DFT results

Crystal	Space group	System	Theory	Result
tetragonal Cs$_2$GeBrCl$_4$I	I4mm	-	DFT (r2SCAN)	m$_e$* 0.51 mₑ
La2ScSbO7	Imma	-	DFT (r2SCAN)	average volume per atom 14 Å3/atom
hexagonal Sn$_2$PdTi$_6$	P-62m	-	DFT (r2SCAN)	Fermi-level DOS including spin-orbit effects 0.65 per eV per atom
trigonal TiYSbO$_6$	P312	-	DFT (r2SCAN)	Y 4d electron count per atom (filled states) 1.0; centre of gravity of the occupied Y 4d states with respect to the top of the valence band -2.51 eV; Ti 3d electron count per atom (filled states) 1.9; centre of gravity of the occupied Ti 3d states with respect to the top of the valence band -2.78 eV; Sb 5s electron count per atom (filled states) 0.6; centre of gravity of the occupied Sb 5s states with respect to the top of the valence band -7.24 eV
orthorhombic Ir$_6$NbTi$_5$	Immm	-	DFT (r2SCAN)	stiffness coefficient c$_{11}$ 365 GPa; stiffness coefficient c$_{12}$ 173 GPa; stiffness coefficient c$_{13}$ 201 GPa; stiffness coefficient c$_{22}$ 411 GPa; stiffness coefficient c$_{23}$ 186 GPa; stiffness coefficient c$_{33}$ 357 GPa
tetragonal Ni$_2$CuTi$_5$	I4/mmm	-	DFT (PBEsol)	heat of formation -0.2 eV/atom
tetragonal PtRuCaGe$_2$	I-4m2	-	DFT (r2SCAN)	bulk elastic modulus 118 GPa
trigonal HgGeTeO$_6$	P312	-	DFT (r2SCAN)	heat of formation -1.2 eV/atom
rhombohedral PtPdLi$_2$	R3m	-	DFT (r2SCAN)	calculated band gap E$_g$ 0.0 eV
Cs4AgBr2Cl	P2/m	-	r2SCAN+rVV10	[101]-direction electron mass 0.47 mₑ; m$_e$* along b 0.56 mₑ; [10−1]-direction electron mass 2.1 mₑ
tetragonal Ga$_2$TiMg	P4/mmm	+0.8% [001] uniaxial strain	MS2	density of states within about 0.2 eV of the Fermi energy 0.361 states/eV per atom; average v$_F$ 5.511 10⁵ m/s; total energy per atom referenced to zero strain 0.363 meV atom⁻¹; σ$_{uniaxial}$ (tensile > 0) 1.159 GPa
orthorhombic AuKSe	Cmcm	-	MS2	calculated band gap E$_g$ 2.1 eV
corundum (Al$_2$O$_3$)	-	O-La pair ($\mathrm{O_{i}}$–$\mathrm{La_{Al}}$)	hybrid DFT (HSE06)	metastable (-1/0) charge transition level above the VBM 4.81 eV; metastable (-1/0) charge transition level below the CBM 3.30 eV; metastable (-2/-1) charge transition level above the VBM 3.76 eV; metastable (-2/-1) charge transition level below the CBM 4.35 eV
rhombohedral Y$_3$ErTl$_4$S$_8$	R-3m	-	r2SCAN+rVV10	heat of formation -1.7 eV/atom
Mg3Pt2Ga	Fd-3m	-	DFT (r2SCAN)	stiffness coefficient c$_{11}$ 180 GPa; stiffness coefficient c$_{12}$ 69.2 GPa; stiffness coefficient c$_{44}$ 45.5 GPa
SbOCl	P21/c	-	DFT (r2SCAN)	energy separation between the two highest valence bands 0.00 eV